{"formula": "Nb3VSe8", "sg": "P-6m2, hexagonal", "xc": "r2SCAN+rVV10", "conventional cell volume (Z = 1) [Å³]": 263.3}